{"formula": "CaF2(110)/SrMg2Sb2(10-11)", "xc": "r2SCAN+rVV10 with HSE06 band edges", "valence offset (film less substrate) [eV]": -6.71, "conduction offset (film less substrate) [eV]": 1.49}
{"formula": "rhombohedral Ga2O3(0001)/tetragonal PbTiO3(100)", "xc": "r2SCAN+rVV10 with HSE06 band edges", "valence offset (film less substrate) [eV]": -1.19, "conduction offset (film less substrate) [eV]": 0.59}
{"formula": "Pm-3m LaAlO3(110) on P213 RuSi(110)", "xc": "r2SCAN+rVV10 with HSE06 band edges", "valence offset (film less substrate) [eV]": -3.65, "conduction offset (film less substrate) [eV]": 0.52}
{"formula": "Fm-3m YN(100) on Fm-3m CaO(100)", "xc": "r2SCAN+rVV10 with HSE06 band edges", "valence offset (film less substrate) [eV]": 2.61, "conduction offset (film less substrate) [eV]": -1.64}
{"formula": "KF(100)/Sc2S3(001)", "xc": "r2SCAN+rVV10 with HSE06 band edges", "valence offset (film less substrate) [eV]": -4.29, "conduction offset (film less substrate) [eV]": 2.18}
{"formula": "C2/c Y2MoO6(100) on P2/c YTaO4(001)", "xc": "r2SCAN+rVV10 with HSE06 band edges", "valence offset (film less substrate) [eV]": 0.68, "conduction offset (film less substrate) [eV]": -1.62}
{"formula": "Bi2TeO5(100)/BaO2(001)", "xc": "r2SCAN+rVV10 with HSE06 band edges", "valence offset (film less substrate) [eV]": -0.318, "conduction offset (film less substrate) [eV]": -1.09}
{"formula": "Fm-3m BaO(100) on Im-3 IrP3(100)", "xc": "r2SCAN+rVV10 with HSE06 band edges", "valence offset (film less substrate) [eV]": -2.22, "conduction offset (film less substrate) [eV]": 0.314}
{"formula": "KPrS2(0001)/TbVO4(100)", "xc": "r2SCAN+rVV10 with HSE06 band edges", "remark": "4f levels left out", "valence offset (film less substrate) [eV]": 3.74, "conduction offset (film less substrate) [eV]": 2.36}
{"formula": "cubic CuI(111)B/Ag2BaSnS4(100), lattice match 2", "xc": "r2SCAN+rVV10 with HSE06 band edges", "valence offset (film less substrate) [eV]": 0.270, "conduction offset (film less substrate) [eV]": 1.50}
{"formula": "GaP(111)B/AlP(111)A, lattice match 3", "xc": "r2SCAN+rVV10 with HSE06 band edges", "remark": "not checked against measurements", "valence offset (film less substrate) [eV]": 0.69, "conduction offset (film less substrate) [eV]": 0.63, "experiment": "the interface of AlP with GaP (zincblende): valence band offset = 0.55 eV (GaP's edge is the higher)"}
{"formula": "VFeSb(110)/LiB3O5(100)", "xc": "r2SCAN+rVV10 with HSE06 band edges", "valence offset (film less substrate) [eV]": 5.44, "conduction offset (film less substrate) [eV]": -1.54}
{"formula": "P-3m1 Pr2O2Se(0001) on P-6m2 InSe(0001)", "xc": "r2SCAN+rVV10 with HSE06 band edges", "remark": "4f levels left out", "valence offset (film less substrate) [eV]": 0.988, "conduction offset (film less substrate) [eV]": 2.89}
{"formula": "F-43m InSb(110) on P-4m2 AlGaAs2(112) [zincblende (110)]", "xc": "r2SCAN+rVV10 with HSE06 band edges", "valence offset (film less substrate) [eV]": 0.587, "conduction offset (film less substrate) [eV]": -1.07}
{"formula": "LaSF(001)/tetragonal GeO2(100)", "xc": "r2SCAN+rVV10 with HSE06 band edges", "valence offset (film less substrate) [eV]": 2.48, "conduction offset (film less substrate) [eV]": 1.09}
{"formula": "Sc2Te3(001)/PbZrO3(100)", "xc": "r2SCAN+rVV10 with HSE06 band edges", "valence offset (film less substrate) [eV]": 1.38, "conduction offset (film less substrate) [eV]": -1.83}
{"formula": "TeO2(110)/CuInS2(101)", "xc": "r2SCAN+rVV10 with HSE06 band edges", "valence offset (film less substrate) [eV]": -1.20, "conduction offset (film less substrate) [eV]": 1.74}
{"formula": "hexagonal MoS2(0001)/LaCrO3(110)", "xc": "r2SCAN+rVV10 with HSE06 band edges", "valence offset (film less substrate) [eV]": 0.392, "conduction offset (film less substrate) [eV]": -2.57}
{"formula": "MgMoO4(110)/CuInSe2(110)", "xc": "r2SCAN+rVV10 with HSE06 band edges", "valence offset (film less substrate) [eV]": -3.04, "conduction offset (film less substrate) [eV]": 1.34}
{"formula": "InGaO3(11-20)/InGaAs2(100) [zincblende (110)]", "xc": "r2SCAN+rVV10 with HSE06 band edges", "valence offset (film less substrate) [eV]": -2.62, "conduction offset (film less substrate) [eV]": 0.12}
{"formula": "PtAs2(100)/BaSnO3(100)", "xc": "r2SCAN+rVV10 with HSE06 band edges", "valence offset (film less substrate) [eV]": 2.22}
{"formula": "Fm-3m NaCl(110) on P63/mmc CuAlO2(10-10), fit 2", "xc": "r2SCAN+rVV10 with HSE06 band edges", "valence offset (film less substrate) [eV]": -2.89, "conduction offset (film less substrate) [eV]": 0.291}
{"formula": "BeTe(110)/GaP(110)", "xc": "r2SCAN+rVV10 with dielectric-dependent hybrid r2SCAN band edges", "valence offset (film less substrate) [eV]": 0.27}
{"formula": "Sr3SiO5(101)/SnO2(110)", "xc": "r2SCAN+rVV10 with HSE06 band edges", "valence offset (film less substrate) [eV]": 1.36, "conduction offset (film less substrate) [eV]": 4.12}
{"formula": "CsBr(110)/SiC(110) [F-43m]", "xc": "r2SCAN+rVV10 with HSE06 band edges", "valence offset (film less substrate) [eV]": -2.10, "conduction offset (film less substrate) [eV]": 1.25}
{"formula": "LiF(100)/Sr2TiO4(001)", "xc": "r2SCAN+rVV10 with HSE06 band edges", "valence offset (film less substrate) [eV]": -3.70, "conduction offset (film less substrate) [eV]": 4.62}
{"formula": "AgAlS2(110)/Si(110), lattice match 2", "xc": "r2SCAN+rVV10 with HSE06 band edges", "valence offset (film less substrate) [eV]": -1.63, "conduction offset (film less substrate) [eV]": 0.445}
{"formula": "Xe(110)/Ba4Ta2O9(0001)", "xc": "r2SCAN+rVV10 with HSE06 band edges", "valence offset (film less substrate) [eV]": -3.37, "conduction offset (film less substrate) [eV]": -2.00}
{"formula": "Fd-3m Si(110) on Pnma YF3(010), fit 2", "xc": "r2SCAN+rVV10 with HSE06 band edges", "valence offset (film less substrate) [eV]": 6.42, "conduction offset (film less substrate) [eV]": -2.78}
{"formula": "ferroelectric orthorhombic ZrO2(100)/RuGe(100)", "xc": "r2SCAN+rVV10 with HSE06 band edges", "valence offset (film less substrate) [eV]": -3.77, "conduction offset (film less substrate) [eV]": 1.19}
{"formula": "InAs(100)/MoO3(100)", "xc": "r2SCAN+rVV10 with HSE06 band edges", "valence offset (film less substrate) [eV]": 2.94, "conduction offset (film less substrate) [eV]": 0.0270}
{"formula": "Th2N2Te(101)/Li2S(111)", "xc": "r2SCAN+rVV10 with HSE06 band edges", "valence offset (film less substrate) [eV]": 1.98, "conduction offset (film less substrate) [eV]": -0.30}